When S substituting for N in pyrite-type GeN2 [Pa-3] (1 in 16) is calculated with r²SCAN+D3(BJ) (remark: doubtful: it includes the strain energy of another functional's geometry), the substitution energy E_sub is 4.29 eV.